Within DFT-r2SCAN, Cu2Au3Zn3 (space group P-62m, hexagonal) is found to have a Cu 3d PDOS at EF (states/eV/Cu atom) of 0.071, an Au 5d PDOS at EF (states/eV/Au atom) of 0.070 and a Zn 3d PDOS at EF (states/eV/Zn atom) of 0.004.
Ba3Ag4As4 (space group Immm, orthorhombic) was studied in r²SCAN+rVV10, where its Ba 5d PDOS at EF (states/eV/Ba atom) equals 0.11, its Ag 4d PDOS at EF (states/eV/Ag atom) equals 0.029, its As 4s PDOS at EF (states/eV/As atom) equals 0.012 and its As 4p PDOS at EF (states/eV/As atom) equals 0.17.
CuPd2PtO6 (space group Cmmm, orthorhombic) was studied in r²SCAN+U, where its Cu 3d PDOS at EF (states/eV/Cu atom) equals 0.25, its Pd 4d PDOS at EF (states/eV/Pd atom) equals 0.12, its Pt 5d PDOS at EF (states/eV/Pt atom) equals 0.56 and its O 2p PDOS at EF (states/eV/O atom) equals 0.053.
Within DFT-r2SCAN, PdAu2Bi (space group P4/mmm, tetragonal) is found to have a Pd 4d PDOS at EF (states/eV/Pd atom) of 0.26, an Au 5d PDOS at EF (states/eV/Au atom) of 0.085, a Bi 6s PDOS at EF (states/eV/Bi atom) of 0.035 and a Bi 6p PDOS at EF (states/eV/Bi atom) of 0.46.